Sc₃PdPt₂Ga₃ in P6̄2m, no. 189 / DFT-r2SCAN / ρλ along the worst axis 22.8 ×10⁻¹⁶ Ω m²
CrCoP in Pnma, no. 62 / DFT-r2SCAN / ρλ along the worst axis 69.0 ×10⁻¹⁶ Ω m² / current spin polarisation P -7 %
SrZnGa2Ge in Imm2 / DFT-r2SCAN / ρλ along the worst axis 41.8 ×10⁻¹⁶ Ω m²
Sr₄CuAg₃ in Pmm2, no. 25 / DFT-r2SCAN / ρλ along the worst axis 28.2 ×10⁻¹⁶ Ω m²
La₂Pt₄AuGe₃ in P4̄m2, no. 115 / DFT-r2SCAN / ρλ along the worst axis 39.6 ×10⁻¹⁶ Ω m²
Nb₁₄RhIr in Cmmm, no. 65 / DFT-r2SCAN / ρλ along the worst axis 11.0 ×10⁻¹⁶ Ω m²
BaRhSi2 in Cmcm / DFT-r2SCAN / ρλ along the worst axis 40.0 ×10⁻¹⁶ Ω m²
Nb3W3Mo2 in Immm / DFT-r2SCAN / ρλ along the worst axis 10.5 ×10⁻¹⁶ Ω m²
NbS in P6̄m2, no. 187 / DFT-r2SCAN / ρλ along the worst axis 9.71 ×10⁻¹⁶ Ω m²
Na2Sc2Sb2O in I4/mmm / DFT-r2SCAN / ρλ along the worst axis 342 ×10⁻¹⁶ Ω m²
NiRhP6 in C2/m / DFT-r2SCAN / ρλ along the worst axis 43.8 ×10⁻¹⁶ Ω m² / current spin polarisation P -4 %
Ta₆MoPt in I4/mmm, no. 139 / DFT-r2SCAN / ρλ along the worst axis 19.7 ×10⁻¹⁶ Ω m²